Simulation summary

1. Sr3Sm2Zr4F28 (P21/c): PBE0 unit cell volume (Z = 2) 1512 Å³
2. MgZrN2 (R-3m): r²SCAN unit cell volume (hexagonal axes, 12 atoms) 137.3 Å³
3. NaAg$_{2}$AuS$_{2}$ (sodium silver gold sulfide) (C2/m): HSE12 unit cell volume 337.3 Å³, number of atoms in the cell 12
4. LiLaO$_{2}$ (lithium lanthanum oxide) (P4/nmm): GGA-PBEsol volume of the conventional unit cell (Z = 2) 113.7 Å³, volume per atom 14.21 Å³